Simulation summary

Compound; Symmetry; Method; Remark; Result
YPtSn; P63mc, hexagonal; SevenNet-l3i5 (machine-learned potential); -; "unit cell volume 135.4 Å³; number of formula units Z 2; volume per atom 22.56 Å³"
NaZrIrSn; F-43m; r2SCAN; -; "unit cell volume 288.6 Å³; number of atoms in the cell 16"
HfNb3Mo2; P4/mmm, tetragonal; r2SCAN; -; "unit cell volume 106.4 Å³; number of formula units Z 1; volume per atom 17.74 Å³"
LiFeSn2O6; C2/c; HSE06; not the ground state; cell volume (Z = 4) 483.9 Å³
In2NAs; P-4m2, tetragonal; PBEsol; -; "unit cell volume 84.43 Å³; number of formula units Z 1"
WNb3; R-3m, rhombohedral; PBEsol; -; unit cell volume (hexagonal axes, Z = 3) 202.7 Å³
SrLaCuS3; Cmcm, orthorhombic; r2SCAN; -; "unit cell volume 571.4 Å³; number of formula units Z 4"
Sc4AlBiN2; Amm2; r2SCAN; -; "volume of the unit cell 271.2 Å³; number of atoms in the cell 16"
Cr4MoW3N8; P-3m1; PBE; doubtful; "conventional cell volume (16 atoms) 147.4 Å³; volume per atom 9.212 Å³"
HfTiO4; I-4m2; LDA; -; unit cell volume (12 atoms) 147.4 Å³
Li2NiHfO4; P2/m, monoclinic; r2SCAN+U; -; unit cell volume (8 atoms) 78.64 Å³
SnCdSSe; R3m, rhombohedral; r2SCAN; -; "volume of the unit cell (hexagonal axes) 286.6 Å³; number of formula units Z 3; volume per atom 23.88 Å³"